Calculated properties

Compound; Space group; Functional; Quasiparticle band narrowing at the Fermi energy (G₀W₀ on top of r²SCAN) [%]; Occupied quasiparticle bandwidth from one-shot GW on r2SCAN [eV]; G0W0 quasiparticle weight at the Fermi level (r2SCAN starting point)
SrTa4O6; #123; G₀W₀@r²SCAN; -1; 10.10; 0.662